Computed values

tetragonal ZrGeO<sub>4</sub> (I4<sub>1</sub>/amd) by MACE-MPA-0 (machine-learned potential) -> conventional cell volume 293.1 Å³, number of formula units Z 4
SrIrZn2 (R3m) by SG4 -> conventional cell volume (hexagonal axes) 260.9 Å³, number of atoms in the cell 12, volume per atom 21.74 Å³
trigonal ordered Ga<sub>0.5</sub>Al<sub>0.5</sub>P (P3m1) by GFN1-xTB (tight binding) -> conventional cell volume 87.75 Å³, number of atoms in the cell 4, volume per atom 21.94 Å³
rhombohedral PbHgSeTe (R3m) by GGA-PBE -> conventional cell volume (hexagonal axes) 471.5 Å³, number of atoms in the cell 12
AgCNS (C2/c) by PET-MAD-S 1.6+D3(BJ) (machine-learned potential) -> conventional cell volume 562.3 Å³, number of atoms in the cell 32
triclinic Ni<sub>12</sub>AlAgCu<sub>2</sub> (P-1) by SevenNet-l3i5 (machine-learned potential) -> conventional cell volume (Z = 1) 183.3 Å³
Ti (Fm-3m) by MEAM (force field) -> conventional cell volume 70.60 Å³, number of atoms in the cell 4
KFe(SO4)2 (C2/m) by r²SCAN -> conventional cell volume 331.2 Å³, number of atoms in the cell 24
wurtzite SnC (P6<sub>3</sub>mc) by DFT-LDA -> conventional cell volume 63.50 Å³, number of formula units Z 2
Ni25RhPt5AuGe30BAs (Pm) by r²SCAN -> conventional cell volume 889.0 Å³, number of formula units Z 1
monoclinic C<sub>14</sub>H<sub>16</sub>N<sub>6</sub>O<sub>4</sub> (P2<sub>1</sub>) by r²SCAN+rVV10 -> conventional cell volume (80 atoms) 748.8 Å³
ZrAl2 (P6/mmm) by GGA-PBEsol -> conventional cell volume 53.02 Å³, number of formula units Z 1
orthorhombic TaTi<sub>2</sub>Mo<sub>9</sub> (Immm) by r²SCAN -> conventional cell volume (24 atoms) 378.0 Å³, volume per atom 15.75 Å³
rhombohedral CaMgTe<sub>2</sub> (R-3m) by DFT-LDA -> conventional cell volume (hexagonal axes) 334.5 Å³, number of atoms in the cell 12
tetragonal KHS (I4/m) by DFT-LDA -> conventional cell volume (24 atoms) 431.9 Å³
Sr3MnRuO7 (I4mm) by r²SCAN -> conventional cell volume 303.6 Å³, number of atoms in the cell 24
monoclinic TiNb<sub>4</sub>N<sub>5</sub> (C2/m) by r²SCAN -> conventional cell volume 210.7 Å³, number of atoms in the cell 20, volume per atom 10.53 Å³
hexagonal NaCaBi (P6<sub>3</sub>/mmc) by GGA-PBE -> conventional cell volume 182.9 Å³, number of formula units Z 2, volume per atom 30.48 Å³
orthorhombic EuIrPt (Imma) by MACE-MPA-0 (machine-learned potential) -> conventional cell volume (Z = 4) 229.6 Å³, volume per atom 19.13 Å³
Lu3GeS2 (P-3m1) by r²SCAN -> conventional cell volume (Z = 1) 126.1 Å³
rhombohedral ZrSi<sub>3</sub>C<sub>4</sub> (R3m) by MACE-MPA-0 (machine-learned potential) -> conventional cell volume (hexagonal axes) 286.6 Å³, number of formula units Z 3, volume per atom 11.94 Å³
tetragonal SrRu<sub>2</sub>As<sub>2</sub> (I4/mmm) by r²SCAN -> conventional cell volume (10 atoms) 198.9 Å³, volume per atom 19.89 Å³
tetragonal CsLiCrO<sub>4</sub> (I-4) by r²SCAN -> conventional cell volume (Z = 2) 258.3 Å³, volume per atom 18.45 Å³
Pt3C (R-3c) by r²SCAN+rVV10 -> conventional cell volume (hexagonal axes) 319.9 Å³, number of formula units Z 6